Ni4SnSiO8 [F-43m] by LDA+U -> volume of the conventional unit cell 537.7 Å³, number of formula units Z 4
cubic CaTiPb2O6 [F-43m] by DFT (PBEsol) -> volume of the conventional unit cell 529.3 Å³, number of atoms in the cell 40
tetragonal K2TeBr4 [I4/mmm] by DFT (PBEsol) -> volume of the conventional unit cell (14 atoms) 491.2 Å³
trigonal HgZnS2 [P3m1] by PET-OMat-S (machine-learned potential) -> volume of the conventional unit cell 468.4 Å³, number of atoms in the cell 20, volume per atom 23.42 Å³
monoclinic FeWSn2 [P21] by DFT (PBEsol) -> volume of the conventional unit cell 140.7 Å³, number of formula units Z 2
orthorhombic CaPbBr4 [P21212] by optB86b-vdW -> volume of the conventional unit cell (12 atoms) 410.6 Å³, volume per atom 34.22 Å³
monoclinic AgIn4AuSn4 [C2] by PET-OMat-S (machine-learned potential) -> volume of the conventional unit cell 521.9 Å³, number of formula units Z 2, volume per atom 26.10 Å³
hexagonal yttrium disilicide [P6/mmm] by MACE-MPA-0 (machine-learned potential) -> volume of the conventional unit cell 57.96 Å³, number of atoms in the cell 3, volume per atom 19.32 Å³
Ba3MgSi2O8 [P-3] by r2SCAN meta-GGA -> volume of the conventional unit cell 596.8 Å³, number of atoms in the cell 42
Ta2CSi [R-3m] by r2SCAN meta-GGA -> volume of the conventional unit cell (hexagonal axes) 168.4 Å³, number of formula units Z 3
tetragonal AcZnPO [P4/nmm] by SevenNet-l3i5 (machine-learned potential) -> volume of the conventional unit cell 147.3 Å³, number of formula units Z 2
orthorhombic SrCaAl4O8 [Imm2] by r2SCAN meta-GGA -> volume of the conventional unit cell 355.6 Å³, number of formula units Z 2